DFT results

InB4N4P [R3m] by PBEsol => K_0 224 GPa
Fe1 Nb4 P1 [I422] by r2SCAN => K_0 193 GPa
Cl1 Mo1 N1 [Pmmn] by r2SCAN => K_0 45 GPa
B4 Ba1 Ir4 [P4_2/n] by r2SCAN => K_0 219 GPa
Ti3Be7Si2 [C2] by r2SCAN => K_0 145 GPa
Pd5 Si1 Zr1 [P4/mmm] by r2SCAN => K_0 183 GPa
Co3 La2 Ru1 Si4 [P-4m2] by r2SCAN => K_0 116 GPa
iron thiogallate (FeGa2S4) [P-3m1] by r2SCAN+rVV10 => K_0 43 GPa
SrYNiO4 [I4mm] by r2SCAN+U => K_0 154 GPa
Ca3 O7 Sn2 [Cmc2_1] by r2SCAN+rVV10 => K_0 151 GPa
Ge6 Ir7 Tm4 [Im-3m] by r2SCAN => K_0 181 GPa
alumina (Al2O3) [C2/m] by r2SCAN => K_0 143 GPa [experimental value: Al2O3 (corundum, R-3c): bulk modulus = 254 GPa (adiabatic)]
Au7 Cr1 [Fm-3m] by r2SCAN => K_0 146 GPa
As1 Co2 Sn1 [P2_1/c] by r2SCAN+rVV10 => K_0 140 GPa
Al1 Cu4 Zr1 [F-43m] by r2SCAN => K_0 149 GPa
Ba3 Ga2 [C2/c] by r2SCAN => K_0 22 GPa